Calculated properties

We ran r2SCAN with HSE06 band edges on vanadium at the niobium position in Sr₂DyNbO₆ [P2₁/c, no. 14] (remark: further charges may be stable) and found that its no. of unpaired electrons for defect charge +2 is 0.00, its no. of unpaired electrons for defect charge 0 is 0.00, its no. of unpaired electrons for defect charge -1 is 1 and its no. of unpaired electrons for defect charge -2 is 2.
We ran r2SCAN with HSE06 band edges on an yttrium antisite on the vanadium site in zircon-type YVO₄ and found that its no. of unpaired electrons for defect charge +4 is 0.00, its no. of unpaired electrons for defect charge +2 is 2, its no. of unpaired electrons for defect charge +1 is 1, its no. of unpaired electrons for defect charge 0 is 0.00 and its no. of unpaired electrons for defect charge -2 is 0.00.